Calculated properties

When InP in No. 187 is calculated with DFT (PBEsol), the volume of the conventional unit cell is 42.98 Å³ and the number of atoms in the cell is 2. When Ni3Cd in Pmm2 is calculated with PET-OMat-S (machine-learned potential), the cell volume (4 atoms) is 52.22 Å³ and the volume per atom is 13.06 Å³.